First-principles data

compound & space group & theory & remark & result \\
\hline
Sc$_{2}$Zn$_{3}$Al$_{3}$ & Pm, no. 6 & r²SCAN & - & unscreened plasma energy of free electrons 4.74 eV; least unscreened plasma energy over polarisations 4.56 eV; lowest plasmon 14.60 eV; plasmonic quality −ε1/ε2 at 633 nm 0.22; sunlight absorbed by an opaque piece 38 %; daylight through a 10 nm film 22 % \\
Sr$_{3}$CoSb$_{2}$O$_{9}$ & C2/m, no. 12 & r2SCAN+U & - & energy above hull 0.0 meV/atom; density 6.13 g/cm³; formation energy with spin-orbit coupling -2.376 eV/atom \\
IrSbS & Pca21 & r²SCAN & - & mean phonon frequency (Ir) 148 cm-1; mean phonon frequency (Sb) 178 cm-1; mean phonon frequency (S) 313 cm-1 \\
Y$_{2}$Pt$_{3}$ZnSn$_{4}$ & P$\bar{4}$m2, no. 115 & r²SCAN & - & formation energy -0.7 eV/atom \\
AgCdInS$_{3}$ & Cm, no. 8 & r2SCAN+rVV10 and r2SCAN & - & elastic constant (C46) -5.6 GPa \\
BaTe$_{3}$O$_{8}$ & C2/c, no. 15 & r²SCAN & - & lattice thermal conductivity in its best direction at 300 K by the Boltzmann equation in r2SCAN 4.98 W/(m K) \\
LaZn/c-BN(001) interface & - & r2SCAN with HSE06 band edges & this method failed its lab check & electron barrier 3.89 eV; hole barrier 1.89 eV \\
Y4Mg3Pd & P4/mmm & r²SCAN & - & nearest neighbours (Y–Pd) 3.07 Å; nearest neighbours (Y–Mg) 3.26 Å \\